Q: What does r2SCAN meta-GGA give for AgZn2AlSe4 in Fmm2, No. 42?
A: The unit cell volume (Z = 4) is 756.4 Å³.

Q: What does HSEsol give for Cd15Zn16AlPTe31 in P1?
A: The unit cell volume (Z = 1) is 1943 Å³.